Simulation summary

- HfTiNbN3 (P3m1): optB88-vdW conventional cell volume 64.17 Å³, number of atoms in the cell 6
- Sr2AuGa (No. 160): r2SCAN conventional cell volume (hexagonal axes) 426.7 Å³, number of atoms in the cell 12, volume per atom 35.56 Å³
- La4SiO2 (No. 139): r2SCAN conventional cell volume 305.8 Å³, number of atoms in the cell 14
- Sc2Al (No. 194): r2SCAN conventional cell volume 127.7 Å³, number of atoms in the cell 6
- Rb2InSbTe4 (No. 10): r2SCAN conventional cell volume 295.1 Å³, number of formula units Z 1, volume per atom 36.88 Å³
- Hg2Zn2S3Se (No. 156): PET-OMat-S (machine-learned potential) conventional cell volume 194.2 Å³, number of formula units Z 1
- Cr3Au (Cmmm): SevenNet-0 (machine-learned potential) (remark: not the ground state) conventional cell volume 105.0 Å³, number of formula units Z 2
- Ba2SnTe3 (No. 12): r2SCAN conventional cell volume 482.7 Å³, number of atoms in the cell 12
- Ba2STe (R-3m): r2SCAN conventional cell volume (hexagonal axes) 458.4 Å³, number of formula units Z 3
- SrAg2Si2 (I4/mmm): revPBE conventional cell volume (Z = 2) 212.1 Å³
- TaCo (P63/mmc): r2SCAN conventional cell volume (12 atoms) 166.6 Å³
- Li2AgF4 (Cmmm): SevenNet-0 (machine-learned potential) conventional cell volume 180.5 Å³, number of atoms in the cell 14
- ScCu2YO4 (No. 164): PET-OMat-S (machine-learned potential) conventional cell volume (Z = 1) 114.8 Å³
- potassium hexaboride (KB6) (No. 221): rev-vdW-DF2 conventional cell volume (7 atoms) 74.48 Å³, volume per atom 10.64 Å³
- CuMgVO4 (Imma): r²SCAN+U conventional cell volume 292.9 Å³, number of formula units Z 4
- Sc2SiGeO7 (No. 4): r2SCAN conventional cell volume (Z = 2) 262.4 Å³
- ordered In0.8Al0.2P0.2Sb0.8 (No. 119): r2SCAN conventional cell volume (20 atoms) 639.3 Å³
- Ba2CoO4 (No. 12): r²SCAN+U conventional cell volume (Z = 4) 478.8 Å³, volume per atom 17.10 Å³
- Ti6C5Sb (No. 164): r2SCAN conventional cell volume 140.9 Å³, number of atoms in the cell 12
- HfTiMoNi (No. 99): r2SCAN conventional cell volume 63.24 Å³, number of atoms in the cell 4, volume per atom 15.81 Å³
- MgZr6Sn (No. 187): r2SCAN conventional cell volume 179.3 Å³, number of atoms in the cell 8, volume per atom 22.41 Å³
- TiPtSe2Te2 (Pm): PBE+D3(BJ) conventional cell volume (Z = 1) 136.4 Å³, volume per atom 22.74 Å³
- ordered In0.25Ga0.5Al0.25P (No. 6): PBE conventional cell volume (8 atoms) 177.2 Å³
- strontium trisulfide (SrS3) (No. 113): r2SCAN conventional cell volume 180.6 Å³, number of formula units Z 2, volume per atom 22.57 Å³